First-principles data

Compound	Space group	Theory	Result
C14H19NO2	P21	r2SCAN+rVV10	distance to the convex hull 137 meV atom⁻¹; atomization energy per atom 4.71 eV per atom; volumetric mass density 1.24 g cm⁻³
Cu3SeAt	Cm	r2SCAN+rVV10	n(Cu 3d) per atom summed over filled states 9.8; occupied Cu 3d band center relative to the valence band maximum -2.89 eV; n(Se 4p) per atom summed over filled states 4.8; occupied Se 4p band center relative to the valence band maximum -4.51 eV; n(At 6p) per atom summed over filled states 5.3; occupied At 6p band center relative to the valence band maximum -3.41 eV